Compound & Space group & Functional & Unit cell volume (Z = 1) [Å³] & Volume per atom [Å³] \\
\hline
BAlP2 & P3m1 & PBE & 64.50 & 16.13 \\